DFT results

Within DFT-r2SCAN, Sc5Ir2Ga5 (Immm) is found to have a density of states at the Fermi level with spin-orbit coupling of 0.60 per eV per atom.

Within DFT-r2SCAN, tetragonal PtRuCaGe2 (I-4m2) is found to have a density of states at the Fermi level with spin-orbit coupling of 0.28 per eV per atom.

orthorhombic IrMg2Sc3 (Cmmm) was studied in DFT-r2SCAN, where its density of states at the Fermi level with spin-orbit coupling equals 0.59 per eV per atom and its cohesion energy calculated with SO coupling equals 4.08 eV atom⁻¹.

hexagonal Sn6Co6Sc (P6/mmm) was studied in DFT-r2SCAN, where its density of states at the Fermi level with spin-orbit coupling equals 0.58 per eV per atom.

hexagonal TlPdSm (P-62m) was studied in DFT-r2SCAN, where its density of states at the Fermi level with spin-orbit coupling equals 0.70 per eV per atom.

tetragonal Cu2LaSb2O4Se2 (I4/mmm) was studied in r2SCAN+rVV10, where its density of states at the Fermi level with spin-orbit coupling equals 0.20 per eV per atom.

Ac4N3 (R-3m) was studied in r2SCAN+rVV10, where its density of states at the Fermi level with spin-orbit coupling equals 0.42 per eV per atom.

Within DFT-r2SCAN, orthorhombic Al2GaIr2CoTi3 (Amm2) is found to have a density of states at the Fermi level with spin-orbit coupling of 0.34 per eV per atom.

orthorhombic AuSrBa2 (Cmcm) was studied in DFT-r2SCAN, where its density of states at the Fermi level with spin-orbit coupling equals 0.95 per eV per atom.

hexagonal MnHf6Sb2 (P-62m) was studied in DFT-r2SCAN, where its density of states at the Fermi level with spin-orbit coupling equals 0.44 per eV per atom.

Within DFT-r2SCAN, orthorhombic HgCaLi (Cmcm) is found to have a density of states at the Fermi level with spin-orbit coupling of 0.52 per eV per atom.

Within DFT-r2SCAN, monoclinic AlPt (C2/m) is found to have a density of states at the Fermi level with spin-orbit coupling of 0.18 per eV per atom and a cohesion energy calculated with SO coupling of 5.37 eV atom⁻¹.

Within DFT-r2SCAN, monoclinic Zn2PtCa8 (Cm) is found to have a density of states at the Fermi level with spin-orbit coupling of 0.77 per eV per atom and a cohesion energy calculated with SO coupling of 2.50 eV atom⁻¹.

Within DFT-r2SCAN, hexagonal AuMg4Y (P-62m) is found to have a density of states at the Fermi level with spin-orbit coupling of 0.60 per eV per atom.

Within DFT-r2SCAN, Ta3MoMn2 (P4/mmm) is found to have a density of states at the Fermi level with spin-orbit coupling of 0.64 per eV per atom.

Within DFT-r2SCAN, BaAu4Ge2 (C2/m) is found to have a density of states at the Fermi level with spin-orbit coupling of 0.23 per eV per atom.